{"formula": "Rh-Pd-Sn compound Rh2PdSn", "sg": "No. 139", "xc": "PET-MAD-S 1.6 (machine-learned potential)", "lowest zone-center optical phonon frequency (negative if imaginary) [1/cm]": 148.6}
{"formula": "YScO3", "sg": "P21/m", "xc": "r2SCAN", "lowest zone-center optical phonon frequency (negative if imaginary) [1/cm]": 136.4}
{"formula": "C15 Cr2Nb", "sg": "No. 227", "case": "uniaxial strain ε = -1.2% along [110]", "xc": "HSE06", "lowest zone-center optical phonon frequency (negative if imaginary) [1/cm]": 197.8}
{"formula": "BiBrCaS2", "sg": "No. 12", "xc": "MACE-MPA-0 (machine-learned potential)", "lowest zone-center optical phonon frequency (negative if imaginary) [1/cm]": 33.17}
{"formula": "rock-salt CTi", "case": "uniaxial strain ε = +2% along [111]", "xc": "HISS", "lowest zone-center optical phonon frequency (negative if imaginary) [1/cm]": 506.2}
{"formula": "HLaS2", "sg": "No. 11", "case": "uniaxial strain ε = -2% along [100]", "xc": "HISS", "lowest zone-center optical phonon frequency (negative if imaginary) [1/cm]": 70.71}
{"formula": "Cs2GeH6O6", "sg": "No. 148", "xc": "SevenNet-l3i5 (machine-learned potential)", "remark": "doubtful: it relaxed to a cell whose proportions differ from the given one's by over 8%", "lowest zone-center optical phonon frequency (negative if imaginary) [1/cm]": 51.48}
{"formula": "CdO", "sg": "Fm-3m", "case": "+2.4% biaxial strain in the (001) plane, other dimensions held", "xc": "HISS", "lowest zone-center optical phonon frequency (negative if imaginary) [1/cm]": 191.3}
{"formula": "strontium calcium antimonide (SrCa2Sb2)", "sg": "No. 164", "xc": "LDA", "lowest zone-center optical phonon frequency (negative if imaginary) [1/cm]": 76.56}
{"formula": "Ca4S3Se", "sg": "P4/mmm", "case": "at 0.5 GPa", "xc": "r2SCAN+D4", "lowest zone-center optical phonon frequency (negative if imaginary) [1/cm]": 77.07, "direction-averaged optical dielectric constant": 4.749, "orientationally averaged refractive index in the long-wavelength limit": 2.179, "birefringence (n_e − n_o)": -0.003}
{"formula": "LaO6PbSb", "sg": "No. 149", "xc": "PBEsol", "lowest zone-center optical phonon frequency (negative if imaginary) [1/cm]": 88.90, "direction-averaged optical dielectric constant": 4.469, "orientationally averaged refractive index in the long-wavelength limit": 2.114, "birefringence (n_e − n_o)": -0.154}
{"formula": "sodium yttrium bismuth oxide (Na2YBiO4)", "sg": "No. 10", "xc": "r2SCAN+D3(BJ)-ATM", "lowest zone-center optical phonon frequency (negative if imaginary) [1/cm]": 44.01, "direction-averaged optical dielectric constant": 4.191, "orientationally averaged refractive index in the long-wavelength limit": 2.047}